rock-salt ScN
functional: DFT-LDA
formation energy per atom: -2.32 eV per atom
experiment: formation enthalpy -75 kcal/mol (298 K)